Calculated properties

GGA-PBE gives uranium cobalt arsenide (UCoAs2) [P4/nmm, tetragonal] a ρ of 10.48 g/cm3, an energy relative to competing phases of 21 meV/atom, an E_coh of 4.88 eV atom⁻¹ and a D(E_F) of 1.44 per eV per atom.
r²SCAN gives Li2MnCl4 [C2/m] a ρ of 2.46 g/cm3, an energy relative to competing phases of 27 meV/atom and an E_coh of 3.51 eV atom⁻¹.
r²SCAN gives K3Sc2Sb3 [C2/m] a ρ of 3.23 g/cm3, an energy relative to competing phases of 76 meV/atom and an E_coh of 3.08 eV atom⁻¹.
r²SCAN gives cation-ordered rock salt Li3NbO4 a ρ of 3.99 g/cm3, an energy relative to competing phases of -35 meV/atom and an E_coh of 5.44 eV atom⁻¹.
GGA-PBEsol gives L12 Pt3Zn a ρ of 18.56 g/cm3, a mean nearest-neighbour distance of 2.740 Å, an a-axis length of 3.875 Å and a mean distance d_avg of the 12 nearest atoms from the Zn site of 2.740 Å. As measured, Pt3Zn (Pm-3m) has a = 3.893 Å (L1_2, below about 800 C).
r²SCAN predicts that barium rhodium antimonide (BaRhSb) [P-6m2, hexagonal] has a ρ of 6.82 g/cm3, an E_coh of 4.13 eV atom⁻¹ and a D(E_F) of 0.97 per eV per atom.
r2SCAN+rVV10 gives AcCuSnSe3 [Cmcm] a ρ of 7.05 g/cm3, an energy relative to competing phases of 92 meV/atom and an E_coh of 4.40 eV atom⁻¹.
GGA-PBE predicts that cobalt aluminum chromium oxide (CoAl2CrO6) [R3, rhombohedral] has a ρ of 4.78 g/cm3 and an E_coh of 5.66 eV atom⁻¹.